Calculated properties

VRh [Cmmm] was studied in r²SCAN, where its electronic density of states at the Fermi level N(E_F) equals 0.50 per eV per atom.